{"formula": "C2LaMnRu", "sg": "I-4m2", "xc": "DFT (r2SCAN)", "net magnetization [μ_B/atom]": 0.5}
{"formula": "AgBi3", "sg": "Imm2", "xc": "r2SCAN+rVV10", "crystallographic density D_x [g/cm^3]": 10.61, "energy relative to the most stable decomposition products [meV per atom]": 164, "cohesive energy per atom [eV atom⁻¹]": 2.54, "Fermi-level density of states [per eV per atom]": 0.43}